hexagonal SnZnSc4N2 (P-6m2); DFT (r2SCAN); colour CIELAB (L*): 74; colour CIELAB (a*): 4; colour CIELAB (b*): 11; colour CIELAB (C*): 11
orthorhombic Ga8Pd3La3 (Immm); DFT (r2SCAN); colour CIELAB (L*): 82; colour CIELAB (a*): 0.00; colour CIELAB (b*): 1; colour CIELAB (C*): 1
tetragonal PtPdV2 (P4/mmm); DFT (r2SCAN); colour CIELAB (L*): 81; colour CIELAB (a*): 1; colour CIELAB (b*): -2; colour CIELAB (C*): 2
orthorhombic CuPdMg3 (Cmcm); DFT (r2SCAN); colour CIELAB (L*): 87; colour CIELAB (a*): -3; colour CIELAB (b*): 2; colour CIELAB (C*): 4
Ca3MnAl3Si2 (P-62m); DFT (r2SCAN); colour CIELAB (L*): 77; colour CIELAB (a*): -3; colour CIELAB (b*): 1; colour CIELAB (C*): 3
tetragonal CuZrGeAs (P4/nmm); DFT (r2SCAN); colour CIELAB (L*): 80; colour CIELAB (a*): 1; colour CIELAB (b*): 4; colour CIELAB (C*): 4
Ti4PN3 (P63/mmc); DFT (r2SCAN); colour CIELAB (L*): 84; colour CIELAB (a*): 2; colour CIELAB (b*): 13; colour CIELAB (C*): 13
orthorhombic AlLa (Pbcm); DFT (r2SCAN); colour CIELAB (L*): 83; colour CIELAB (a*): -1; colour CIELAB (b*): 0.00; colour CIELAB (C*): 1
Sc2RhIr (P4/mmm); DFT (r2SCAN); colour CIELAB (L*): 76; colour CIELAB (a*): 5; colour CIELAB (b*): 24; colour CIELAB (C*): 24
Mg4ZrAg (P4/mmm); DFT (r2SCAN); colour CIELAB (L*): 83; colour CIELAB (a*): 3; colour CIELAB (b*): -4; colour CIELAB (C*): 5
tetragonal Al2CuNi9 (P4/mmm); DFT (r2SCAN); colour CIELAB (L*): 84; colour CIELAB (a*): -1; colour CIELAB (b*): 1; colour CIELAB (C*): 1
orthorhombic AlGaCuMn (Pmmm); DFT (r2SCAN); colour CIELAB (L*): 77; colour CIELAB (a*): -3; colour CIELAB (b*): 5; colour CIELAB (C*): 6
orthorhombic RhW5Ta6 (Immm); DFT (r2SCAN); colour CIELAB (L*): 80; colour CIELAB (a*): 1; colour CIELAB (b*): 5; colour CIELAB (C*): 5
tetragonal Bi4Au3CuBa2 (P-4m2); r²SCAN+rVV10; colour CIELAB (L*): 76; colour CIELAB (a*): 1; colour CIELAB (b*): -1; colour CIELAB (C*): 1
rhombohedral SnPd6Sr2P (R-3m); DFT (r2SCAN); colour CIELAB (L*): 77; colour CIELAB (a*): 1; colour CIELAB (b*): 5; colour CIELAB (C*): 5
orthorhombic PtCoMoV (Pmmm); DFT (r2SCAN); colour CIELAB (L*): 83; colour CIELAB (a*): 0.00; colour CIELAB (b*): 0.00; colour CIELAB (C*): 0.00
Zr4NiIr (I422); DFT (r2SCAN); colour CIELAB (L*): 81; colour CIELAB (a*): -1; colour CIELAB (b*): 3; colour CIELAB (C*): 3
cubic GaZnRhCr (F-43m); DFT (r2SCAN); colour CIELAB (L*): 74; colour CIELAB (a*): -2; colour CIELAB (b*): 2; colour CIELAB (C*): 3
La2Pd2Zn15 (R-3m); DFT (r2SCAN); colour CIELAB (L*): 84; colour CIELAB (a*): -2; colour CIELAB (b*): 3; colour CIELAB (C*): 4
hexagonal Ni2ScCaAs2 (P63/mmc); DFT (r2SCAN); colour CIELAB (L*): 70; colour CIELAB (a*): 1; colour CIELAB (b*): -3; colour CIELAB (C*): 3
rhombohedral Zr6NS (R32); DFT (r2SCAN); colour CIELAB (L*): 77; colour CIELAB (a*): 0.00; colour CIELAB (b*): 1; colour CIELAB (C*): 1
orthorhombic PdHo2Ge6 (Amm2); DFT (r2SCAN); colour CIELAB (L*): 82; colour CIELAB (a*): 0.00; colour CIELAB (b*): 3; colour CIELAB (C*): 3
EuPb (P4/mmm); DFT (r2SCAN); colour CIELAB (L*): 78; colour CIELAB (a*): 0.00; colour CIELAB (b*): 7; colour CIELAB (C*): 7
orthorhombic Ta2TiP (Cmcm); DFT (r2SCAN); colour CIELAB (L*): 77; colour CIELAB (a*): 0.00; colour CIELAB (b*): 2; colour CIELAB (C*): 2